Computed values

rVV10 run on Hf₃Se₄Te₂ in P-3m1 finished: cell volume V (9 atoms) = 248.6 Å³, volume per atom = 27.62 Å³
r2SCAN run on Ta₂Hf₃CP₃ in P6₃/mcm finished: volume of the unit cell (18 atoms) = 268.7 Å³